Computed values

Zr2CdIn (space group Cmmm); DFT (r2SCAN); distance between the nearest zirconium and cadmium atoms 3.12 Å; distance between the nearest zirconium and indium atoms 3.12 Å
KVTeO6 (space group P-31c); DFT (r2SCAN); conduction-band effective mass 1.20 m_0
monoclinic SiC$_{3}$H$_{9}$Cl (space group P2$_{1}$/m); r²SCAN+rVV10 shifted to the HSE06 gap; RI at 589 nm (along c) 1.56; refractive index for 589 nm light polarised parallel to the b-axis 1.57; refractive index for 589 nm light polarised parallel to the a-axis 1.61
La6CoRh2 (space group P21/c); DFT (r2SCAN); lanthanum 5d density of states at the Fermi energy per eV per lanthanum atom 1.06; lanthanum 4f density of states at the Fermi energy per eV per lanthanum atom 0.097; cobalt 3d density of states at the Fermi energy per eV per cobalt atom 0.36; rhodium 4d density of states at the Fermi energy per eV per rhodium atom 0.20
(010) monoclinic ordered ZnS$_{0.4}$Se$_{0.2}$Te$_{0.4}$ surface (space group Cm), t$_{film}$ = 6.0 Å; HSE12; surface ionization potential 6.36 eV
LaGaN2 (space group P3121), -1.2% uniaxial strain along [0001]; mBJ; reciprocal of the direction-averaged inverse hole effective mass 1.481 m_0
4H-SnSe$_{2}$ (space group P6$_{3}$mc); hybrid DFT (HSE06); calculated band gap 1.10 eV [measured: SnSe2 (phase not stated): band gap = 1.0 eV (single crystal, indirect, forbidden transitions, optical absorption)]
hexagonal NaBeAs (space group P6$_{3}$/mmc); DFT (r2SCAN); highest longitudinal-optic (LO) polar mode frequency 621 cm⁻¹